We ran LDA on Al6O (R-3m) and found that its unit cell volume (hexagonal axes, Z = 6) is 870.9 Å³.
We ran PBEsol on V2SnC MAX phase (P63/mmc) and found that its unit cell volume is 105.3 Å³ and its number of formula units Z is 2.
When Bi2Te3 (C2/m) is calculated with r²SCAN+D3(BJ), the unit-cell volume is 350.0 Å³, the number of formula units Z is 2 and the volume per atom is 35.00 Å³.
We ran r²SCAN+rVV10 on GdBr2Cl (C2/m) and found that its unit cell volume (Z = 4) is 548.0 Å³ and its volume per atom is 34.25 Å³.
We ran LDA on InGaSb2 (P3m1) and found that its unit cell volume is 121.7 Å³ and its number of formula units Z is 1.
We ran PBE on MgLa<sub>2</sub>TiO<sub>6</sub> (P2<sub>1</sub>/c) and found that its unit cell volume (Z = 2) is 249.7 Å³ and its volume per atom is 12.48 Å³.
When W2NbCN2 (Pm) is calculated with PET-OMat-S (machine-learned potential), the volume of the conventional unit cell (6 atoms) is 68.03 Å³.
When Mn<sub>2</sub>AlCr<sub>3</sub>S<sub>8</sub> (R-3m) is calculated with r2SCAN, the unit cell volume (hexagonal axes) is 775.7 Å³ and the number of formula units Z is 3.
When ZrMo3 (Fm-3m) is calculated with r2SCAN, the conventional cell volume (Z = 4) is 269.3 Å³ and the volume per atom is 16.83 Å³.
We ran PBEsol on FePd (R-3m) and found that its unit-cell volume (hexagonal axes) is 79.40 Å³ and its number of atoms in the cell is 6.
When Sc5Au (C2/m) is calculated with SOGGA, the unit cell volume is 263.8 Å³, the number of atoms in the cell is 12 and the volume per atom is 21.98 Å³.
When Li<sub>4</sub>SCl<sub>2</sub> (I-42m) is calculated with r²SCANh, the unit cell volume (14 atoms) is 345.8 Å³.
We ran PBEsol on Ca<sub>3</sub>IrSn<sub>3</sub> (C2/m) and found that its cell volume V (Z = 4) is 727.4 Å³.
We ran PBE on hexagonal sodium bismuthide (P6<sub>3</sub>/mmc) and found that its cell volume V is 252.4 Å³ and its number of atoms in the cell is 8.
We ran PET-OMat-S (machine-learned potential) on Sc<sub>2</sub>Sn (P6<sub>3</sub>/mmc) and found that its conventional cell volume is 137.1 Å³ and its number of atoms in the cell is 6.
When Li<sub>2</sub>PuSn<sub>3</sub>Se<sub>6</sub> (C2/m) is calculated with r²SCAN+rVV10, the cell volume V is 596.6 Å³, the number of atoms in the cell is 24 and the volume per atom is 24.86 Å³.
We ran PET-MAD-S 1.6 (machine-learned potential) on bcc potassium and found that its unit cell volume (2 atoms) is 150.8 Å³ and its volume per atom is 75.38 Å³.
We ran r2SCAN on K3Np(PO4)2 (P21/m) and found that its conventional cell volume (28 atoms) is 403.2 Å³.
We ran r2SCAN on SiC (Cm) and found that its volume of the conventional unit cell is 176.6 Å³, its number of formula units Z is 8 and its volume per atom is 11.04 Å³.
We ran rev-vdW-DF2 on SiWO<sub>4</sub> (P-4m2) and found that its unit cell volume is 73.34 Å³ and its number of atoms in the cell is 6.
When TaTiC2 (P4/mmm) is calculated with PBEsol, the volume of the unit cell is 41.85 Å³ and the number of formula units Z is 1.
We ran r2SCAN on Co<sub>3</sub>Se<sub>4</sub> (tricobalt tetraselenide) (Cmmm) and found that its unit cell volume is 256.9 Å³ and its number of atoms in the cell is 14.
When HgPbZn<sub>3</sub>S<sub>3</sub>Te<sub>2</sub> (Cm) is calculated with optPBE-vdW, the unit cell volume is 554.1 Å³ and the number of atoms in the cell is 20.
When BaMnGe (P4/nmm) is calculated with PBE, the volume of the unit cell is 177.5 Å³, the number of atoms in the cell is 6 and the volume per atom is 29.58 Å³.
When scheelite calcium chromate is calculated with r2SCAN, the unit cell volume is 295.7 Å³ and the number of formula units Z is 4.
When Mg<sub>2</sub>GeTe<sub>4</sub> (I-42m) is calculated with WC, the volume of the conventional unit cell (14 atoms) is 471.0 Å³.
When InAgCl4 (P-42c) is calculated with r²SCAN+rVV10, the volume of the conventional unit cell is 342.1 Å³ and the number of formula units Z is 2.
When HP3-silicon disulfide is calculated with rSCAN, the volume of the conventional unit cell (12 atoms) is 267.2 Å³.
We ran PET-OMat-S (machine-learned potential) on Au<sub>2</sub>Ga (Fm-3m) and found that its conventional cell volume is 233.5 Å³ and its number of atoms in the cell is 12.
When Ba<sub>2</sub>Sc<sub>2</sub>CuAgSe<sub>6</sub> (Pm) is calculated with PET-OMat-S+D3(BJ) (machine-learned potential), the volume of the conventional unit cell (Z = 1) is 297.1 Å³ and the volume per atom is 24.76 Å³.
When Sc15Hf11N27 (P3m1) is calculated with r²SCAN+rVV10, the cell volume is 609.0 Å³ and the number of atoms in the cell is 53.
When Sc<sub>2</sub>Ru<sub>3</sub>In (Cmmm) is calculated with HSE12s, the unit-cell volume is 193.7 Å³, the number of atoms in the cell is 12 and the volume per atom is 16.14 Å³.